{"compound": "C2H8ClN5O", "space_group": "P-1, triclinic", "system": "uniaxial ε_[001] = -4.5%, ε_⊥ = 0", "method": "HSE06+D3(BJ)", "remark": "doubtful", "hole mass (harmonic mean over directions) [m_e]": 4.110}
{"compound": "SrCaPb2TeSe3", "space_group": "Pm", "method": "r²SCAN-L", "hole mass (harmonic mean over directions) [m_e]": 0.363}
{"compound": "Sr2SbSnAs", "space_group": "P21/m, monoclinic", "method": "r2SCAN", "hole mass (harmonic mean over directions) [m_e]": 1.818}
{"compound": "MgCaPF", "space_group": "P4/nmm, tetragonal", "method": "rev-vdW-DF2", "remark": "doubtful", "hole mass (harmonic mean over directions) [m_e]": 0.684}
{"compound": "KLiCdTe2", "space_group": "I-4m2", "method": "N12-SX", "remark": "doubtful", "hole mass (harmonic mean over directions) [m_e]": 0.475}
{"compound": "BaNb2O6", "space_group": "Pmma", "system": "+1.2% biaxial strain in the (001) plane", "method": "PBEsol", "remark": "doubtful", "hole mass (harmonic mean over directions) [m_e]": 2.226}
{"compound": "TaSrNO2", "space_group": "I4cm, tetragonal", "method": "MS-B86bl", "hole mass (harmonic mean over directions) [m_e]": 0.542}
{"compound": "SnGa2MgN4", "space_group": "Pmm2, orthorhombic", "method": "LDA", "remark": "doubtful", "hole mass (harmonic mean over directions) [m_e]": 1.228}